{"formula": "F₆LiTlZr", "sg": "P312, No. 149", "xc": "HSE06+BSE", "binding energy of the lowest Q = 0 exciton [eV]": 2.015, "lowest bright exciton energy [eV]": 5.042, "BSE refractive index at 589 nm": 1.691}
{"formula": "C₄H₉N₇", "sg": "P2₁/m, No. 11", "case": "at 8 GPa", "xc": "HSE06+BSE", "binding energy of the lowest Q = 0 exciton [eV]": 1.616, "BSE refractive index at 589 nm": 1.895}